First-principles data

Calculations on LaSr in P-3m1, no. 164 (on the lattice of CaLa) with r2SCAN+SOC (remark: doubtful) yield a mean Fermi velocity of 2.162 10⁵ m/s.